Computed values

rock-salt manganese mononitride in Fm-3m, no. 225 was studied in r²SCAN, where its formation energy per atom equals -0.6 eV per atom.
Within r2SCAN+U, BaInCr₂O₈ in P-3, no. 147 is found to have a cell volume per atom of 15 Å3/atom.
Within HISS, NbTiSSe₃ in P3m1, no. 156 is found to have an average DOS within approximately ±0.2 eV of the Fermi level of 0.357 states/eV per atom.
Antisite magnesium on the tin sublattice in MgSn₂O₃ in Pnma, no. 62 (site 4c at 0.27 0.25 0.5, in the growth that favours it most) was studied in r2SCAN with HSE06 band edges (remark: further charges may be stable), where its defect formation energy at mid-gap equals 1.04 eV.
Within r2SCAN+rVV10, Sc6GaTe5 in C2/m (remark: metallic, and in good metals electrons carry most of the heat) is found to have a bulk/shear modulus ratio of 1.68, a longitudinal speed of sound of 4.68 km s⁻¹, a v_t of 2.70 km s⁻¹, an average speed of sound of 2.99 km s⁻¹, a Debye characteristic temperature of 306 K and a minimum lattice thermal conductivity κ_min of 0.66 W/m-K.
La₂ScMg in P4/mmm, no. 123 was studied in r²SCAN, where its nearest-neighbour bond length d(La–Mg) equals 3.43 Å and its nearest-neighbour bond length d(La–Sc) equals 3.43 Å.
Within HSE, NbSn₂PtTe₇Se in Pm, no. 6 (-0.75% uniaxial strain along [001]) is found to have a calculated band gap E_g of 0.0 eV.
Within r²SCAN, barium indium oxide (Ba₂In₂O₅) in Pmm2, no. 25 is found to have a constant-volume specific heat capacity at 298 K of 0.332 kJ/(kg K).
C12H12Br3N2Sb in P-1 was studied in r2SCAN+rVV10, where its ∂E_g/∂p equals -250 meV/GPa, its calculated hydrostatic deformation potential of the gap (dE_g/dlnV) equals 2.76 eV, its calculated direct band gap deformation potential ∂E_g,dir/∂ln V equals 2.76 eV and its hydrostatic bulk modulus equals 11.1 GPa.
Within rMGGAC, ordered In₀.₅Al₀.₅S in Cm, no. 8 (on the lattice of InAlSe2) is found to have a calculated band gap E_g of 1.6 eV.
Within rev-vdW-DF2, neutral antisite tungsten on the tantalum sublattice in TaWO₄ in Cm, no. 8 (36-atom cell) is found to have an average DOS within approximately ±0.4 eV of the Fermi level of 0.263 states/eV per atom.
Within r²SCAN, ScTiO in P4/nmm, no. 129 (remark: has imaginary modes) is found to have a most imaginary phonon frequency of -67 cm-1 and an ω_max of 444 cm-1.
Ag₂MgF₈ in P2₁/c, no. 14 (at 300 K) was studied in r²SCAN, where its phonon frequency at 50% of cumulative κ_lat (grain size 100 nm) equals 52 cm-1 and its phonon frequency at 90% of cumulative κ_lat (grain size 100 nm) equals 195 cm-1.
AgCd2AlSe4 in Pmn21 was studied in derived from HSE06+D3, and from the study of doping limits (r2SCAN, against HSE06's band edges), where its doping-limit window width equals 1.17 eV.
Within r2SCAN+U+rVV10, ZnCoCl₄ in C222₁, no. 20 is found to have a formation energy per atom of -1.2 eV per atom.
CaNi₂GeP in I4mm, no. 107 was studied in r²SCAN, where its main component V_zz of the EFG tensor at Ca equals -0.61 ×10²¹ V/m², its EFG asymmetry parameter η at the Ca site equals 0.00, its modulus of the calcium nuclear quadrupole coupling e²Qq/h equals 0.606 MHz, its highest ν_NQR(Ca) equals 0.130 MHz, its main component V_zz of the EFG tensor at Ni equals -1.10 ×10²¹ V/m² and its EFG asymmetry parameter η at the Ni site equals 0.99.
ilmenite sodium metabismuthate in R-3, no. 148 was studied in r²SCAN, where its calculated E_g^dir equals 1.82 eV.
a La₂NTe(001) slab in P4/nmm, no. 129 (9.3 Å film) was studied in rMS-RPBEl, where its work function equals 1.4 eV.
Within GAM, In₂Al₅As₇ in R3m, no. 160 is found to have a cell volume per atom of 26 Å3/atom.
MgNi5 in Cmmm was studied in r²SCAN, where its lowest zone-center optical phonon frequency (negative if imaginary) equals 168.2 cm-1.
Within r2SCAN+rVV10, P42/mnm IrO2(101) on R-3m MgB9N(10-11) (remark: this method failed a lab check: work of separation) is found to have a work of interfacial separation of 3.93 J m-2.
Within Boltzmann equation in r2SCAN+rVV10, Zn₂BeO₃ in Cmc2₁, no. 36 (temperature: 300) is found to have an average κ_lat (r2SCAN+vdW, 300 K) of 20.6 W/m-K, a worst-direction phonon thermal conductivity k_ph at 300 K (Boltzmann transport, r2SCAN) of 18.49 W/m-K, a r2SCAN Boltzmann-transport lattice thermal conductivity anisotropy (highest/lowest direction) at 300 K of 1.20, a mean phonon Γ/ω at 300 K (r2SCAN BTE) of 0.92 % and a proportion of κ_L due to wave-like phonon tunnelling at 300 K (Boltzmann equation, r2SCAN) of 1.13 %.
Fe2GeS4 in I-42m was studied in r²SCAN, where its transverse acoustic velocity v_T in polycrystalline form equals 2.524 km s⁻¹ and its Debye temperature (elastic) equals 304.0 K.
Sc₃PtZn₂ in P-3m1, no. 164 was studied in PET-OMat-S (machine-learned potential), where its lowest zone-center optical phonon frequency (negative if imaginary) equals 63.61 cm-1.
Electrons in HfTi₂Ni₃PdAs₄ in Pm, no. 6 was studied in r2SCAN + SOC (remark: The undoped crystal's own electrons and holes change the coefficient by 10 μV/K or more up to 10²¹ per cm³ at 300 K, up to 10²¹ at 600 K and up to 10²¹ at 900 K, and the second set's often at heavier doping and lower temperature too. Those values hang on the overlap, and on giving electrons and holes the same relaxation time. r2SCAN can close a real gap. HSE06 gives these bands no gap), where its thermopower at 900 K for a doping level of 1e+18 cm⁻³ equals -2 μV/K, its thermopower at 900 K for a doping level of 1e+19 cm⁻³ equals -3 μV/K, its thermopower at 900 K for a doping level of 1e+20 cm⁻³ equals -6 μV/K and its thermopower at 900 K for a doping level of 1e+21 cm⁻³ equals -38 μV/K.
Within r²SCAN, Cu₂NiIn in Pmmn, no. 59 is found to have a formation energy per atom of 0.0 eV per atom.
Within r²SCAN, the (100) surface of SbO2F in C2/c is found to have a surface energy per unit area of 0.6 J m-2.
TiSSe in R-3m, no. 166 was studied in rVV10, where its average DOS within approximately ±0.2 eV of the Fermi level equals 0.258 states/eV per atom.
Within HSE06 + SOC, InP/In0.875Ga0.125As on InP(001) is found to have an electron barrier from InP into In₀.₈₇₅Ga₀.₁₂₅As of -0.461 eV, a hole barrier from InP into In₀.₈₇₅Ga₀.₁₂₅As of -0.553 eV, a calculated bandgap of InP of 1.384 eV and a calculated bandgap of In₀.₈₇₅Ga₀.₁₂₅As of 0.369 eV.
Ca3ScMg4 in P4/mmm was studied in r²SCAN, where its net spin moment equals 0.0 μB/atom.
Within r2SCAN+rVV10, BiSbP in P-1 is found to have a Bi 6s PDOS at E_F (states/eV/Bi atom) of 0.024, a Bi 6p PDOS at E_F (states/eV/Bi atom) of 0.18, a Sb 5s PDOS at E_F (states/eV/Sb atom) of 0.035, a Sb 5p PDOS at E_F (states/eV/Sb atom) of 0.16 and a P 3p PDOS at E_F (states/eV/P atom) of 0.080.
Within r2SCAN+rVV10, 1L-SnSe/1L-SnSe₂ (remark: unreliable, as it has next to no gap) is found to have a binding energy per unit area of 18.90 meV/Å², a d_interlayer of 3.27 Å and an interfacial dipole step ΔV of -0.511 eV.